{"compound": "SnBiSbTe4", "space_group": "R3m", "method": "rev-vdW-DF2", "conventional cell volume (hexagonal axes, Z = 3) [Å³]": 702.6}
{"compound": "ε-zinc hydroxide", "method": "r2SCAN", "conventional cell volume (Z = 4) [Å³]": 207.8, "volume per atom [Å³]": 10.39}